DFT results

DFT-r2SCAN predicts that SrCaZn in I4mm has a mean Bader charge (Sr) of 1.06 e, a mean Bader charge (Ca) of 0.97 e and a mean Bader charge (Zn) of -2.03 e.
PET-MAD-S 1.6 (machine-learned potential) predicts that Pd5Al2 in C2/c has an energy of formation of -0.67 eV/atom.
r²SCAN+rVV10 with HSE06 band edges predicts that antisite Te on the Zn sublattice in Mg3ZnTe4 in P-43m (in the growth environment that most promotes this defect) has a formation energy with Fermi level at valence band top (charge +3) of 1.22 eV, a formation energy with Fermi level at valence band top (charge +2) of 0.51 eV, a formation energy with Fermi level at valence band top (charge +1) of 0.85 eV, a formation energy with Fermi level at valence band top (charge 0) of 1.60 eV, a formation energy with Fermi level at valence band top (charge -1) of 3.42 eV and a formation energy with Fermi level at valence band top (charge -2) of 5.34 eV.
DFT-r2SCAN gives the (01-12) surface of GaRuF6 in R-3 (ending in F over 2 F, from the bulk band edges) a surface electron affinity of 6.52 eV.
r²SCAN+U predicts that Ni3Mo2O8(TeO3) in C2/m (temperature: 300 K) has a lattice thermal conductivity (a) of 5.3 W/(m K), a lattice thermal conductivity (b) of 4.9 W/(m K) and a lattice thermal conductivity (c) of 3.9 W/(m K).
DFT (LDA) gives B1 InAs a density of states within about 0.2 eV of the Fermi level of 0.583 states/eV per atom and a mean Fermi velocity of 8.504 10⁵ m/s.
DFT-r2SCAN predicts that Ti2NbBi in P4_2/mmc has a ratio of the second-greatest to the greatest of the three principal plasma energies of 1, a share of sunlight that a flat surface absorbs of 42 %, a transmittance of daylight through a film 10 nm thick of 21 %, a plasmonic quality −ε1/ε2 at 633 nm of 0.04, a reflectance at 633 nm of 58 % and a contrast of the reflectance between polarisations at 633 nm of 5 points.
DFT-PBEsol predicts that SrTi3O7 in P2_1/m (+2% uniaxial deformation along [100], cell otherwise fixed) has a hole mass (harmonic mean over directions) of 2.316 m_e, an energy relative to the unstrained cell of 2.692 meV/atom and a uniaxial stress, positive in tension of 3.855 GPa.
DFT-r2SCAN gives N on O's site next to Sn on Zn's site in wurtzite ZnO in P63mc a binding energy (positive if they attract) (N_O(-1) + Sn_Zn(+2) → N_O–Sn_Zn(+1)) of 1.80 eV.
DFT-HSE06 gives MgZr2In in Cmmm a density of states within about 0.4 eV of the Fermi level of 0.665 states/eV per atom.
PET-OMat-S (machine-learned potential) predicts that Hf2TiAl3C2 in P3m1 has an elastic constant C44 of 4.12 GPa and a Poisson's ratio (Hill average) of 0.386.
r²SCAN+U gives LaMoO4 in C2/c (at 600 K) a lattice thermal conductivity (a) of 1.9 W/(m K), a lattice thermal conductivity (b) of 1.6 W/(m K) and a lattice thermal conductivity (c) of 2.0 W/(m K).